{"formula": "(0 1 0)-oriented LaP₂ surface", "sg": "Cc, monoclinic", "case": "La₂P termination above 2 P, from the bulk band edges", "xc": "r²SCAN", "surface electron affinity [eV]": 2.58}
{"formula": "Pd₄Sc", "sg": "Imma, orthorhombic", "xc": "r²SCAN", "interband ε2 (0.5 eV)": 36, "interband ε2 (0.75 eV)": 33, "interband ε2 (1 eV)": 36, "interband ε2 (1.25 eV)": 30, "interband ε2 (1.5 eV)": 28, "interband ε2 (2 eV)": 27}
{"formula": "ZnNaPO₄", "sg": "P2₁/c, monoclinic", "case": "missing Na atom (V_Na)", "xc": "HSE06", "remark": "further charges may be stable", "transition level above valence band (0/-1) [eV]": 0.67, "transition level below conduction band (0/-1) [eV]": 5.20}
{"formula": "RuLa₄Ge", "sg": "C2/c, monoclinic", "xc": "r²SCAN", "electrons per atom (filled shells, La 5d)": 2.2, "band centre from the Fermi level (filled shells, La 5d) [eV]": -1.61, "electrons per atom (filled shells, La 4f)": 0.2, "band centre from the Fermi level (filled shells, La 4f) [eV]": -1.41, "electrons per atom (filled shells, Ru 4d)": 7.3, "band centre from the Fermi level (filled shells, Ru 4d) [eV]": -2.13}